Simulation summary

According to r2SCAN meta-GGA, InV$_3$ (space group Pm$\bar{3}$n, no. 223) has a volume of the unit cell (Z = 2) of 120.7 Å³. At the DFT (PBE) level, HfIn$_5$ScMgO$_{12}$ (space group C2, no. 5) shows a volume of the unit cell (Z = 2) of 606.1 Å³ and a volume per atom of 15.15 Å³. According to HSE06 hybrid DFT, wurtzite magnesium telluride (space group P6$_3$mc, no. 186) has a volume of the unit cell of 135.3 Å³ and a number of atoms in the cell of 4. According to SG4, NaLa2TaO6 (space group P21/c) has a volume of the unit cell of 274.4 Å³ and a number of atoms in the cell of 20. According to DFT (PBEsol), Rb$_2$ClI (space group R$\bar{3}$m, no. 166) has a volume of the unit cell (hexagonal axes) of 503.7 Å³, a number of formula units Z of 3 and a volume per atom of 41.97 Å³. At the r2SCAN+rVV10 level, PdSc$_2$S (space group Cmcm, no. 63) shows a volume of the unit cell of 290.9 Å³ and a number of formula units Z of 4. At the r2SCAN meta-GGA level, copper(I) hexafluorophosphate (CuPF$_6$) (space group Fm$\bar{3}$m, no. 225) shows a volume of the unit cell of 449.9 Å³ and a number of atoms in the cell of 32. At the r2SCAN meta-GGA level, indium(I) selenide (In$_2$Se) (space group P$\bar{3}$m1, no. 164) shows a volume of the unit cell (Z = 1) of 82.93 Å³. According to MS2, indium antimonide-I has a volume of the unit cell (Z = 4) of 277.6 Å³. At the r2SCAN meta-GGA level, NbZrP (space group Pnma, no. 62) shows a volume of the unit cell of 205.1 Å³ and a number of formula units Z of 4. According to r2SCAN meta-GGA, MgPbSeTe (space group R3m, no. 160) has a volume of the unit cell (hexagonal axes) of 333.0 Å³ and a number of formula units Z of 3. According to DFT (PBEsol), CrLi$_2$I$_4$ (space group C2/m, no. 12) has a volume of the unit cell (14 atoms) of 399.5 Å³. At the r2SCAN meta-GGA level, GeSi$_9$ (space group Cm, no. 8) shows a volume of the unit cell of 407.0 Å³ and a number of atoms in the cell of 20. At the r2SCAN meta-GGA level, V$_2$UTl$_2$S$_6$ (space group C2/m, no. 12) shows a volume of the unit cell of 527.6 Å³ and a number of formula units Z of 2. According to MACE-MPA-0 (a learned potential that was trained on PBE), at its own relaxed structure and not DFT's, claudetite (arsenic trioxide) (space group P2$_1$/c, no. 14) has a volume of the unit cell (20 atoms) of 369.8 Å³. According to DFT (PBEsol), Sn$_2$Ni$_5$Ru (space group I4/mmm, no. 139) has a volume of the unit cell of 207.9 Å³, a number of atoms in the cell of 16 and a volume per atom of 12.99 Å³.